| crystal | symmetry | case | functional | result | expt. |
|---|---|---|---|---|---|
| LaRuC | #129 | - | DFT (PBEsol) | mean atomic volume 18.8 Å³/atom | - |
| Nb₄TcRu₃ | #229 | - | DFT (PBE) | mean atomic volume 16.0 Å³/atom | - |
| BaSc₂ZrSe₆ | #148 | - | r²SCAN+rVV10 | mass per unit volume 4.36 g/cm3; energy relative to competing phases 30 meV per atom; atomisation energy per atom 5.23 eV/atom | - |
| In2GaAlO6 | R3 | -2.25% uniaxial strain along [1-100] | PBEsol+D3(BJ) | computed minimum vertical band gap 2.157 eV | - |
| Re₂Al | #139 | - | DFT (r2SCAN) | root-mean-square band velocity at EF 5.27 10⁵ m/s; maximum-to-minimum plasma frequency ratio 1.16 | - |
| Sb₂SeTe₂ | - | 2D sheet, uniaxial ε = +1% along the shortest lattice translation | DFT (PBEsol) | EA 4.36 eV | - |
| AlPN₂ | #9 | - | hybrid DFT (HSE06) | E_form -0.80 eV/atom | - |
| Ca₃In₄N₃ | #139 | - | r²SCAN+rVV10 | largest principal value of the plasma frequency tensor 6.47 eV; largest minus smallest principal plasma frequency 4.59 eV | - |
| zinc-blende GaP | #216 | - | PET-OMat-S (machine-learned potential) | orientation-averaged phonon thermal conductivity at 300 K 94.78 W/mK; isotropic average of the lattice thermal conductivity tensor at 300 K in the absence of isotopic disorder 104.3 W/mK | thermal conductivity 110 W/(m K) (298 K, undoped) |
| scheelite-type LiYW₂O₈ | #82 | - | DFT (r2SCAN) | mass per unit volume 6.72 g/cm3; energy relative to competing phases 22 meV per atom; atomisation energy per atom 6.42 eV/atom | LiYW2O8 (wolframite type, P2/c): density 6.73 g/cm³ (single crystal) |
| Mg₄VO₅ | #87 | - | r²SCAN+U | compression modulus 171 GPa | - |
| Cu3Au-type Pt₃Sn | - | under biaxial strain of +1% in the (001) plane | DFT (PBE) | N(E) within ~0.2 eV of EF 0.290 states/eV per atom; Fermi-surface average of vF 3.172 10⁵ m/s | - |
| K₃Cu₃N₂ | #166 | - | r²SCAN+rVV10 | mass per unit volume 4.03 g/cm3; energy relative to competing phases 79 meV per atom; atomisation energy per atom 3.11 eV/atom | - |
| LaEu₂NbO₆ | #14 | - | DFT (r2SCAN) | mass per unit volume 7.10 g/cm3; energy relative to competing phases 37 meV per atom; atomisation energy per atom 6.46 eV/atom | - |
| LuO(OH) | P21/c | - | hybrid DFT (HSE06) | computed band-gap energy 5.87 eV | - |
| Ga₂TeSe | #160 | 2D sheet, 1-layer | r²SCAN+D3(BJ)-ATM | energy of cleavage 0.21 J/m² | - |